{"compound": "hexagonal Sn3Hf5", "space_group": "P63/mcm", "method": "revPBE+D3", "unit cell volume (Z = 2) [Å³]": 340.8, "volume per atom [Å³]": 21.30}
{"compound": "TiSiO4", "space_group": "Pnc2", "method": "SevenNet-l3i5 (machine-learned potential)", "unit cell volume [Å³]": 109.1, "number of atoms in the cell": 12}